DFT results

compound & system & functional & remark & vertical defect level above E_v, charge state +2 to +1 [eV] & vertical charge transition level below the CBM, charge +2 to +1 [eV] & vertical defect level above E_v, charge state +1 to +2 [eV] & vertical charge transition level below the CBM, charge +1 to +2 [eV] \\
\hline
a-SiN1.333 & interstitial Co, average over sites & HSE06 & this method missed its lab check in oxides; a learned potential made the glass & 1.91 & 2.30 & 0.31 & 3.91 \\